Computed values

crystal, space group, system, method, remark, result
C8H7CuO2S, Pc, electrons, r2SCAN+SOC, "The undoped crystal's own electrons and holes change the coefficient by 10 μV/K or more up to 10¹⁸ per cm³ at 900 K, and the second set's often at heavier doping and lower temperature too. Those values hang on the gap, and on giving electrons and holes the same relaxation time. r2SCAN usually makes a gap too narrow. HSE06 gives these bands a gap of 2.22 eV", Seebeck coefficient α for a doping density of 1e+18/cm³ at 600 K -592 μV/K; Seebeck coefficient α for a doping density of 1e+19/cm³ at 600 K -395 μV/K; Seebeck coefficient α for a doping density of 1e+20/cm³ at 600 K -205 μV/K; Seebeck coefficient α for a doping density of 1e+21/cm³ at 600 K -75 μV/K
TiSrGeO₅, P2₁/c, positive charge carriers (holes), HSE06+SOC, -, Seebeck coefficient α for a doping density of 1e+18/cm³ at 600 K 803 μV/K; Seebeck coefficient α for a doping density of 1e+19/cm³ at 600 K 604 μV/K; Seebeck coefficient α for a doping density of 1e+20/cm³ at 600 K 406 μV/K; Seebeck coefficient α for a doping density of 1e+21/cm³ at 600 K 209 μV/K
grossite calcium dialuminate, -, positive charge carriers (holes), r2SCAN+SOC, -, Seebeck coefficient α for a doping density of 1e+18/cm³ at 600 K 716 μV/K; Seebeck coefficient α for a doping density of 1e+19/cm³ at 600 K 518 μV/K; Seebeck coefficient α for a doping density of 1e+20/cm³ at 600 K 319 μV/K; Seebeck coefficient α for a doping density of 1e+21/cm³ at 600 K 110 μV/K
Mg₃SeS₂, Cc, electrons in the conduction band, HSE06+SOC, -, Seebeck coefficient α for a doping density of 1e+18/cm³ at 600 K -405 μV/K; Seebeck coefficient α for a doping density of 1e+19/cm³ at 600 K -215 μV/K; Seebeck coefficient α for a doping density of 1e+20/cm³ at 600 K -85 μV/K
TiBa₂S₄, P2₁/m, positive charge carriers (holes), r2SCAN+SOC, -, Seebeck coefficient α for a doping density of 1e+18/cm³ at 600 K 713 μV/K; Seebeck coefficient α for a doping density of 1e+19/cm³ at 600 K 515 μV/K; Seebeck coefficient α for a doping density of 1e+20/cm³ at 600 K 317 μV/K; Seebeck coefficient α for a doping density of 1e+21/cm³ at 600 K 123 μV/K
Sn₂Pd₂NbY, Pmn2₁, positive charge carriers (holes), HSE06+SOC, -, Seebeck coefficient α for a doping density of 1e+18/cm³ at 600 K 312 μV/K; Seebeck coefficient α for a doping density of 1e+19/cm³ at 600 K 449 μV/K; Seebeck coefficient α for a doping density of 1e+20/cm³ at 600 K 269 μV/K; Seebeck coefficient α for a doping density of 1e+21/cm³ at 600 K 122 μV/K
CsBiO2, C2/c, holes, r2SCAN+SOC, -, Seebeck coefficient α for a doping density of 1e+18/cm³ at 600 K 767 μV/K; Seebeck coefficient α for a doping density of 1e+19/cm³ at 600 K 569 μV/K; Seebeck coefficient α for a doping density of 1e+20/cm³ at 600 K 371 μV/K; Seebeck coefficient α for a doping density of 1e+21/cm³ at 600 K 174 μV/K
CsK2Sc(PO4)2, P-3m1, holes, r2SCAN+SOC, -, Seebeck coefficient α for a doping density of 1e+18/cm³ at 600 K 830 μV/K; Seebeck coefficient α for a doping density of 1e+19/cm³ at 600 K 632 μV/K; Seebeck coefficient α for a doping density of 1e+20/cm³ at 600 K 433 μV/K; Seebeck coefficient α for a doping density of 1e+21/cm³ at 600 K 234 μV/K